DFT results

We ran r²SCAN on Cu5Zn3Al3 (P3m1) and found that its rms Fermi velocity is 10.71 10⁵ m/s, its plasma frequency along the a axis is 7.64 eV, its plasma frequency ω_p along b is 7.64 eV and its ω_p,c is 5.07 eV. We ran r²SCAN on HfZr2C2 (#164) and found that its rms Fermi velocity is 3.69 10⁵ m/s, its plasma frequency along the a axis is 3.39 eV, its plasma frequency ω_p along b is 3.39 eV, its ω_p,c is 2.25 eV and its intermediate-to-minimum plasma frequency ratio is 1.5.